Calculated properties

Within DFT-r2SCAN, Zn3Pd2Ba3 in Cmcm, no. 63 is found to have a NN Pd–Zn separation of 2.62 Å and a NN Ba–Zn separation of 3.24 Å.

Within DFT-r2SCAN, Zr3La5N8 in R-3m, no. 166 is found to have a NN Zr–N separation of 2.32 Å and a NN La–N separation of 2.50 Å.

MnTl3Rb3Cl8 in R-3m, no. 166 was studied in r2SCAN+U+rVV10, where its NN Mn–Cl separation equals 2.59 Å, its NN Tl–Cl separation equals 3.16 Å and its NN Rb–Cl separation equals 3.19 Å.

BiAg2S3 in P-1, no. 2 was studied in DFT-r2SCAN, where its NN Ag–S separation equals 2.49 Å and its NN Bi–S separation equals 2.67 Å.

Zn2Ag2Mg in P4/mbm, no. 127 was studied in DFT-r2SCAN, where its dNN(Zn–Zn) equals 2.57 Å, its NN Ag–Zn separation equals 2.61 Å and its NN Mg–Zn separation equals 2.92 Å.

Within DFT-r2SCAN, MnFeRu4Ga2 in P4/mmm is found to have a NN Fe–Ru separation of 2.58 Å, a NN Mn–Ru separation of 2.58 Å and a NN Ru–Ga separation of 2.58 Å.

Within r2SCAN+U, NaYNiWO6 in P21 is found to have a NN W–O separation of 1.81 Å, a NN Ni–O separation of 2.05 Å, a NN Y–O separation of 2.25 Å and a NN Na–O separation of 2.29 Å.

Within DFT-r2SCAN, Nb4P3 in Cmcm, no. 63 is found to have a NN Nb–P separation of 2.46 Å.

MnLi2AsO6 in C2, no. 5 was studied in r2SCAN+U, where its NN As–O separation equals 1.82 Å, its NN Mn–O separation equals 1.87 Å and its NN Li–O separation equals 1.98 Å.

Dy2PmK3Se6 in C2/m, no. 12 was studied in r2SCAN+rVV10, where its NN Dy–Se separation equals 2.88 Å, its NN Pm–Se separation equals 2.94 Å and its NN K–Se separation equals 3.24 Å.

Within DFT-r2SCAN, Na2ZrOsO6 in Fm-3m is found to have a NN Os–O separation of 1.90 Å, a NN Zr–O separation of 2.06 Å and a NN Na–O separation of 2.80 Å.

Ag2(SH)Cl in P4mm was studied in r2SCAN+rVV10, where its NN H–S separation equals 1.34 Å, its NN Ag–S separation equals 2.49 Å and its NN Ag–Cl separation equals 2.88 Å.

BaCoWO6 in C2 was studied in r2SCAN+U, where its NN Co–O separation equals 1.86 Å, its NN W–O separation equals 1.91 Å and its NN Ba–O separation equals 2.69 Å.

K3EuB2O6 in Pnnm, no. 58 was studied in DFT-r2SCAN, where its NN B–O separation equals 1.38 Å, its NN Eu–O separation equals 2.31 Å and its NN K–O separation equals 2.74 Å.

MoW2 in I4/mmm, no. 139 was studied in DFT-r2SCAN, where its NN W–Mo separation equals 2.74 Å.

SrH2Cl2 in C2/m was studied in r2SCAN+rVV10, where its dNN(H–H) equals 0.74 Å and its NN Sr–Cl separation equals 2.91 Å.

Within DFT-r2SCAN, PbHg2O4 in C2/m is found to have a NN Hg–O separation of 2.03 Å and a NN Pb–O separation of 2.12 Å.

Within DFT-r2SCAN, cesium chlorate (CsClO3) in R3m, no. 160 is found to have a NN Cl–O separation of 1.49 Å and a NN Cs–O separation of 3.23 Å.

Within r2SCAN+rVV10, C2H5AgN2O5 in P21 is found to have a NN N–H separation of 1.03 Å, a NN C–H separation of 1.09 Å, a NN C–O separation of 1.25 Å, a NN O–N separation of 1.25 Å and a NN Ag–O separation of 2.23 Å.

Within DFT-r2SCAN, Ag5Ga4Sn in C2/m is found to have a NN Ag–Ga separation of 2.70 Å and a NN Ga–Sn separation of 2.84 Å.

Within r2SCAN+rVV10, C2H8N2S2Zn2 in Pbca is found to have a NN N–H separation of 1.02 Å, a NN H–C separation of 1.10 Å, a NN N–Zn separation of 2.09 Å and a NN Zn–S separation of 2.31 Å.

AlZn3Pd4 in I4/mmm, no. 139 was studied in DFT-r2SCAN, where its NN Pd–Al separation equals 2.62 Å and its NN Pd–Zn separation equals 2.62 Å.

ZrScSr2As4 in P2/m, no. 10 was studied in r2SCAN+rVV10, where its NN Zr–As separation equals 2.75 Å, its NN Sc–As separation equals 2.77 Å and its NN Sr–As separation equals 3.08 Å.

CaSc4Rh5 in P4/mmm was studied in DFT-r2SCAN, where its NN Sc–Rh separation equals 2.69 Å and its NN Ca–Rh separation equals 3.01 Å.